[rev-vdW-DF2] tetragonal Y4Lu in I4/m, tetragonal: conventional cell volume = 307.2 Å³, number of atoms in the cell = 10, volume per atom = 30.72 Å³
[r2SCAN+rVV10] δ-Y2S3 in P21/m: volume of the unit cell (Z = 6) = 709.2 Å³, volume per atom = 23.64 Å³
[DFT-r2SCAN] orthorhombic Zr4LuSr23O32 in Cmmm, orthorhombic: cell volume V (120 atoms) = 2066 Å³, volume per atom = 17.22 Å³
[r2SCAN+U] delafossite CuAlO2 in R-3m: cell volume (hexagonal axes, 12 atoms) = 119.2 Å³